## Nb4FeRu5 [C2/m, No. 12]
r²SCAN results
energy above the convex hull: 52 meV/atom
E_coh per atom: 6.41 eV atom⁻¹
density of states at the Fermi level: 0.48 per eV per atom
γ_band: 11.3 mJ/(mol K²)
ρ_calc: 10.18 g/cm^3

## CaIrZn2 [Cmcm]
r²SCAN results
energy above the convex hull: 66 meV/atom
E_coh per atom: 3.43 eV atom⁻¹
density of states at the Fermi level: 0.45 per eV per atom
γ_band: 4.20 mJ/(mol K²)
ρ_calc: 7.98 g/cm^3
formation energy per atom including spin-orbit coupling: -0.375 eV atom⁻¹

## Sc2Cu3Ga5 [Cmc21]
r²SCAN results
energy above the convex hull: 23 meV/atom
E_coh per atom: 3.82 eV atom⁻¹
density of states at the Fermi level: 0.36 per eV per atom
γ_band: 8.5 mJ/(mol K²)
ρ_calc: 6.69 g/cm^3

## CrCo14Ni [P4/mmm, No. 123]
r²SCAN results
energy above the convex hull: 67 meV/atom
E_coh per atom: 4.58 eV atom⁻¹
density of states at the Fermi level: 0.69 per eV per atom
γ_band: 26.1 mJ/(mol K²)
ρ_calc: 8.89 g/cm^3

## LaYZn2Ga2 [P3m1, No. 156]
r²SCAN results
energy above the convex hull: 0.0 meV/atom
E_coh per atom: 3.43 eV atom⁻¹
density of states at the Fermi level: 0.15 per eV per atom
γ_band: 2.10 mJ/(mol K²)
ρ_calc: 6.39 g/cm^3

## MgZnGa [P-6m2, No. 187]
r²SCAN results
energy above the convex hull: 46 meV/atom
E_coh per atom: 2.12 eV atom⁻¹
density of states at the Fermi level: 0.28 per eV per atom
γ_band: 1.98 mJ/(mol K²)
ρ_calc: 5.06 g/cm^3

## Ca2MgZn3Sn4 [P-4m2]
r²SCAN results
energy above the convex hull: 54 meV/atom
E_coh per atom: 2.68 eV atom⁻¹
density of states at the Fermi level: 0.21 per eV per atom
γ_band: 4.8 mJ/(mol K²)
ρ_calc: 5.35 g/cm^3
formation energy per atom including spin-orbit coupling: -0.348 eV atom⁻¹

## AgSbBrCl6 [C2, No. 5]
r2SCAN+rVV10 results
energy above the convex hull: 135 meV/atom
E_coh per atom: 2.35 eV atom⁻¹
density of states at the Fermi level: 0.20 per eV per atom
γ_band: 4.23 mJ/(mol K²)
ρ_calc: 3.23 g/cm^3
formation energy per atom including spin-orbit coupling: -0.648 eV atom⁻¹

## Mg4NiBi2 [I4/mcm, No. 140]
r²SCAN results
energy above the convex hull: 127 meV/atom
E_coh per atom: 2.44 eV atom⁻¹
density of states at the Fermi level: 0.44 per eV per atom
γ_band: 7.21 mJ/(mol K²)
ρ_calc: 6.13 g/cm^3
formation energy per atom including spin-orbit coupling: -0.155 eV atom⁻¹

## UIr2Ge2 [P4/nmm, No. 129]
r²SCAN results
energy above the convex hull: 0.0 meV/atom
E_coh per atom: 6.14 eV atom⁻¹
density of states at the Fermi level: 0.65 per eV per atom
γ_band: 7.65 mJ/(mol K²)
ρ_calc: 14.21 g/cm^3
formation energy per atom including spin-orbit coupling: -0.639 eV atom⁻¹

## EuCrPoO6 [P-31c]
r²SCAN results
energy above the convex hull: 178 meV/atom
E_coh per atom: 4.70 eV atom⁻¹
density of states at the Fermi level: 0.29 per eV per atom
γ_band: 6.12 mJ/(mol K²)
ρ_calc: 6.99 g/cm^3
formation energy per atom including spin-orbit coupling: -1.857 eV atom⁻¹

## Pd9CuSn2 [P4/mmm, No. 123]
r²SCAN results
energy above the convex hull: 37 meV/atom
E_coh per atom: 4.27 eV atom⁻¹
density of states at the Fermi level: 0.81 per eV per atom
γ_band: 22.9 mJ/(mol K²)
ρ_calc: 11.3 g/cm^3
formation energy per atom including spin-orbit coupling: -0.324 eV atom⁻¹

## Sr2PdCuIn4 [Amm2, No. 38]
r²SCAN results
energy above the convex hull: 37 meV/atom
E_coh per atom: 3.19 eV atom⁻¹
density of states at the Fermi level: 0.39 per eV per atom
γ_band: 7.36 mJ/(mol K²)
ρ_calc: 6.76 g/cm^3

## La2Pt4Ga3P [P-4m2]
r²SCAN results
energy above the convex hull: 63 meV/atom
E_coh per atom: 5.33 eV atom⁻¹
density of states at the Fermi level: 0.55 per eV per atom
γ_band: 12.9 mJ/(mol K²)
ρ_calc: 11.26 g/cm^3
formation energy per atom including spin-orbit coupling: -1.064 eV atom⁻¹

## AgZn [Cmmm, No. 65]
r²SCAN results
energy above the convex hull: 15 meV/atom
E_coh per atom: 2.20 eV atom⁻¹
density of states at the Fermi level: 0.25 per eV per atom
γ_band: 1.18 mJ/(mol K²)
ρ_calc: 9.27 g/cm^3

## Ba3IrPt [R-3m, No. 166]
r2SCAN+rVV10 results
energy above the convex hull: 23 meV/atom
E_coh per atom: 4.57 eV atom⁻¹
density of states at the Fermi level: 0.52 per eV per atom
γ_band: 6.15 mJ/(mol K²)
ρ_calc: 6.51 g/cm^3
formation energy per atom including spin-orbit coupling: -0.461 eV atom⁻¹